Simulation summary

PbAl₂O₄ (space group Ama2)
functional: a fit to the RPA's screening (on r2SCAN's bands)
inverse screening length: 1.29 Å⁻¹

Cd₃BeSe₄ (space group P-43m)
functional: a fit to the RPA's screening (on r2SCAN's bands)
inverse screening length: 1.20 Å⁻¹

Tl₃BS₃ (space group P2₁/m)
functional: a fit to the RPA's screening (on r2SCAN's bands)
inverse screening length: 1.20 Å⁻¹

Bi₂Mg₆O₉ (space group P-3)
functional: a fit to the RPA's screening (on r2SCAN's bands)
inverse screening length: 1.30 Å⁻¹

C₆H₅O₄N₃ (space group P2₁/c)
functional: a fit to the RPA's screening (on r2SCAN's bands)
inverse screening length: 1.29 Å⁻¹

Ga₃AsS₃ (space group R3m)
functional: a fit to the RPA's screening (on r2SCAN's bands)
inverse screening length: 1.25 Å⁻¹

KSbSe₂ (space group P-1)
functional: a fit to the RPA's screening (on r2SCAN's bands)
inverse screening length: 1.16 Å⁻¹